DFT results

HSE06 run on cerium vanadate (space group C2/m, No. 12) (remark: the magnetic order is undecided) finished: net moment = 1.00 μB/formula unit
r2SCAN+rVV10 run on MnI2·2H2O (space group C2/m, No. 12) finished: magnetic moment = 0.00 μB per formula unit